Simulation summary

SrInAs in Pnma / r²SCAN / magnetic moment: 0.00 μB/formula unit
Sc$_{2}$B$_{3}$ (scandium boride) in R$\bar{3}$m / r²SCAN / magnetic moment: 0.00 μB/formula unit
NaRa$_{2}$Cd$_{2}$Bi$_{4}$ intermetallic in Cmce / r2SCAN+rVV10 / magnetic moment: 0.00 μB/formula unit
Na$_{11}$Sb$_{3}$S$_{16}$ in P1 / r²SCAN / magnetic moment: 0.00 μB/formula unit
RuCo intermetallic in R$\bar{3}$m / r²SCAN (remark: not the ground state) / magnetic moment: 2.10 μB/formula unit
LiLu$_{2}$OsO$_{6}$ (lithium lutetium osmium oxide) in P2$_{1}$/c / BEEF-vdW (remark: other calculations of this phase find no net moment) / magnetic moment: 3.0 μB/formula unit
cobalt ferrite in Fd$\bar{3}$m / r²SCAN / magnetic moment: 9.55 μB/formula unit
NdScSb (neodymium scandium antimonide) in I4/mmm / r²SCAN (remark: 4f moments left out) / magnetic moment: 0.00 μB/formula unit